DFT-r2SCAN run on Heusler InNi2Sc, (110) slab, InNi2Sc-terminated, with InNi2Sc beneath finished: vertical relaxation of surface scandium (negative towards the centre of the slab) = 0.01 Å, vertical relaxation of surface nickel (negative towards the centre of the slab) = -0.20 Å, vertical relaxation of surface indium (negative towards the centre of the slab) = 0.14 Å
DFT-r2SCAN run on rhombohedral Pb8CdB6O18 (space group R-3, #148) finished: electron Fröhlich coupling constant = 6.61, dimensionless Fröhlich hole–phonon coupling constant = 9.46, average ħω_LO = 37 meV
r²SCAN+rVV10 run on Cu2ZnSiTe4(001) [I-42m] on an AlInAs2(100) [P-4m2] [zincblende (110)] substrate, fit 3 finished: W_sep = 0.473 J/m^2, shortest nearest-neighbor distance across the interface = 2.33 Å, interfacial dipole energy = 0.114 eV
PET-OMat-S (machine-learned potential) run on cubic MgCoV2 (space group F-43m, #216) finished: longitudinal sound velocity vl (polycrystalline) = 5.751 km s⁻¹, transverse wave speed cT in a polycrystalline solid = 2.783 km s⁻¹, Debye temperature from elastic constants = 388.5 K
DFT-r2SCAN run on tetragonal ZnGdAsO (space group P4/nmm, #129), (102) slab, ZnO-terminated, with As beneath, from the bulk band edges finished: surface electron affinity = 2.81 eV
PET-OMat-S (machine-learned potential) run on CuMg3Zn2 (space group Amm2) finished: wavenumber of the lowest-lying optical phonon at the Brillouin zone centre (negative if imaginary) = 66.34 1/cm
DFT-r2SCAN run on Ca3Ta2O8 (space group Cmce) finished: average self-force constant of Ca = 142 N/m, average self-force constant of Ta = 793 N/m, average self-force constant of O = 229 N/m
DFT-r2SCAN run on Zr2FeGa8 (space group P4/mmm) finished: Fe–Ga nearest-neighbor distance = 2.43 Å, smallest gallium–gallium separation d_min = 2.61 Å, Zr–Ga nearest-neighbor distance = 2.88 Å
DFT-r2SCAN run on orthorhombic CrZrSb (space group Pnma, #62) finished: a-axis length = 6.960 Å, lattice constant b = 4.146 Å, c = 8.298 Å, ρ = 7.351 g/cm3, mean NN distance = 2.771 Å, shortest Cr nearest-neighbour distance = 2.694 Å
DFT-r2SCAN run on ScMo (space group Imma) finished: electron occupation of the 3d subshell per scandium atom = 1.8, occupied Sc 3d band center relative to the Fermi level = -1.49 eV, electron occupation of the 4d subshell per molybdenum atom = 5.4, occupied Mo 4d band center relative to the Fermi level = -2.02 eV
r²SCAN+rVV10 run on monoclinic C10H11MnO3 (space group P21/m, #11) finished: ΔE_hull = 246 meV per atom, cohesive energy of the solid = 4.86 eV/atom, ρ = 1.65 g/cm3
DFT-r2SCAN run on orthorhombic MgYbGe (space group Pnma, #62) finished: real permittivity ε′ at 633 nm = 16, dielectric loss factor ε″ at 633 nm wavelength = 22
DFT-HSE06 run on CaMn5Br12 (space group C2/m) finished: size of the largest magnetic moment inside any manganese atomic sphere = 4.58 μB
DFT-HSE06 run on monoclinic LaTaO4 (space group P21/c) finished: computed direct gap Eg^dir = 5.24 eV, bandgap calculated with spin–orbit coupling (SOC) = 5.08 eV, ρ = 7.79 g/cm3, energy relative to competing phases = -54 meV per atom
DFT-r2SCAN run on hexagonal TlCdNd (space group P63/mmc, #194) finished: Cd–Tl nearest-neighbor distance = 2.86 Å, Nd–Cd nearest-neighbor distance = 3.43 Å
DFT-PBEsol run on rhombohedral AlYO3 (space group R-3c, #167), biaxial ε∥ = +1.2%, (0001) plane (remark: without LO-TO splitting) finished: ω_max(Γ) = 740 1/cm
PET-OMAD-S (machine-learned potential) run on monoclinic Al5InSb6 (space group Pm, #6), biaxial ε∥ = +1%, (001) plane finished: energy relative to the unstrained structure = 2.103 meV per atom, average of the two in-plane principal stresses (tension taken as positive) = 1.083 GPa
r²SCAN+rVV10 run on tetragonal Sr2SbAs2 (space group P4/mbm, #127) finished: DOS(EF) (with SOC) = 0.57 per eV per atom
r²SCAN with HSE06 band edges run on V2C on 4H-SiC(0001) (remark: this method failed its lab check) finished: Schottky barrier height for electrons = 1.33 eV, Schottky barrier height for holes = 1.80 eV
DFT-r2SCAN run on monoclinic Cu4Ba3Si4 (space group C2/m, #12) (remark: metallic, and in good metals electrons carry most of the heat) finished: B/G = 1.76, longitudinal sound velocity = 3.74 km s⁻¹, transverse wave speed cT = 2.13 km s⁻¹, average sound velocity = 2.36 km s⁻¹, T_Debye = 250 K, theoretical minimum κL = 0.56 W m-1 K-1
r²SCAN+rVV10 run on rhombohedral AcBaAsTe (space group R3m, #160) finished: Ac–As nearest-neighbor distance = 3.15 Å, Ba–As nearest-neighbor distance = 3.36 Å, Ac–Te nearest-neighbor distance = 3.43 Å
DFT-HSE06 run on triclinic KHTeO3 (space group P-1, #2) finished: computed VBM–CBM gap = 4.60 eV
rVV10 run on tetragonal MnBaSi (space group P4/nmm, #129) finished: transverse wave speed cT in a polycrystalline solid = 1.823 km s⁻¹, Debye temperature from elastic constants = 200.9 K
r²SCAN+U run on tetragonal ReCeCl7 (space group P42/mmc, #131) (remark: not an altermagnet) finished: transport spin polarization for the optimal current direction = 0.00 %, maximum altermagnetic spin splitting = 0.00 eV, average altermagnetic spin splitting = 0.000 eV
DFT-r2SCAN run on MnPt2Zn8 (space group Immm) finished: manganese 3d density of states at the Fermi energy per eV per manganese atom = 0.47, platinum 5d density of states at the Fermi energy per eV per platinum atom = 0.14, zinc 3d density of states at the Fermi energy per eV per zinc atom = 0.006
DFT-r2SCAN run on orthorhombic In3Ni2Ca (space group Cmcm, #63) finished: ε2^inter(0.5 eV) = 62, ε2^inter(0.75 eV) = 41, ε2^inter(1 eV) = 24, ε2^inter(1.25 eV) = 21, ε2^inter(1.5 eV) = 22, ε2^inter(2 eV) = 17
r²SCAN+rVV10 and r²SCAN run on orthorhombic AgYCaTe2Se (space group Cmcm, #63) finished: frequency of the strongest IR mode = 132 1/cm, intensity of the strongest IR band = 356 km/mol, infrared intensity sum = 1688 km/mol, maximum polar-mode LO frequency ωLO = 208 1/cm
r²SCAN with HSE06 band edges run on Li7TaO6 (space group R3), Ni on Li's site, site 9b at 0.02 0.73 0.56 finished: (3+/2+) charge transition level below the CBM = 5.84 eV, (2+/1+) charge transition level above the VBM = 1.26 eV, (2+/1+) charge transition level below the CBM = 4.84 eV, (1+/0) charge transition level above the VBM = 3.26 eV, (1+/0) charge transition level below the CBM = 2.83 eV
DFT-r2SCAN run on monoclinic Ca2SiO4 (space group C2, #5) finished: E_f = -3.24 eV/atom [lab value: Ca2SiO4 (β (larnite), P21/c): formation enthalpy -2255 kJ/mol, or -3.339 eV/atom (298.15 K)]
DFT-r2SCAN run on orthorhombic Ag5Mg (space group Amm2, #38) finished: mean Bader charge on magnesium atoms = 1.53 e, mean Bader charge on silver atoms = -0.31 e
DFT-r2SCAN run on trigonal Sn2V4Nb3 (space group P-3m1, #164) finished: mean Bader charge on niobium atoms = 0.07 e, mean Bader charge on vanadium atoms = 0.40 e, mean Bader charge on tin atoms = -0.92 e
r²SCAN+D3(BJ) run on trigonal SnHf4S3Se7 (space group P3m1, #156) finished: atomic volume = 24.4 A^3/atom